First-principles data

PBEsol run on Fe2Rh5AuAl4 (No. 139) finished: unit cell volume (Z = 2) = 323.7 Å³
r2SCAN+rVV10 run on TlTmTe2 (No. 166) finished: unit cell volume (hexagonal axes) = 398.8 Å³, number of atoms in the cell = 12
r2SCAN run on Ra4Sr2Se5S (C2/m) finished: unit cell volume = 875.9 Å³, number of atoms in the cell = 24
r2SCAN run on Zr2TaZn6 (No. 191) finished: unit cell volume = 146.2 Å³, number of atoms in the cell = 9
LDA run on AgSnBi (No. 107) finished: unit cell volume = 143.8 Å³, number of atoms in the cell = 6, volume per atom = 23.96 Å³
PET-OMat-S (machine-learned potential) run on Mg8In3 (No. 12) finished: unit cell volume (Z = 2) = 504.3 Å³
r2SCAN run on Lu2Rh (No. 139) finished: unit cell volume = 137.8 Å³, number of formula units Z = 2
WC run on D03 Fe3Ga (No. 225) finished: unit cell volume = 185.6 Å³, number of formula units Z = 4, volume per atom = 11.60 Å³
r2SCAN run on TaNiSi (No. 216) finished: unit cell volume = 178.4 Å³, number of formula units Z = 4
PBEsol run on Sr2AgPd3Al4 (No. 115) finished: unit cell volume = 200.7 Å³, number of formula units Z = 1, volume per atom = 20.07 Å³
PET-MAD-S 1.6 (machine-learned potential) run on FrNiH (Cmcm) finished: unit cell volume = 295.4 Å³, number of formula units Z = 4, volume per atom = 24.61 Å³
PBEsol run on Cr2MoMn (No. 166) (remark: doubtful) finished: unit cell volume (hexagonal axes, 12 atoms) = 145.8 Å³
PET-OMAD-S (machine-learned potential) run on Pb2HgS2Se (No. 164) finished: unit cell volume = 147.2 Å³, number of atoms in the cell = 6
LDA run on SrCa2Sb2 (No. 164) finished: unit cell volume (Z = 1) = 169.0 Å³
LDA run on 3R-TaS2 (R3m) finished: unit cell volume (hexagonal axes, Z = 3) = 163.5 Å³, volume per atom = 18.17 Å³
PBEsol run on PbGe2Br6 (No. 12) (remark: doubtful: it relaxed to a cell whose proportions differ from the given one's by over 8%) finished: unit cell volume (18 atoms) = 760.1 Å³, volume per atom = 42.23 Å³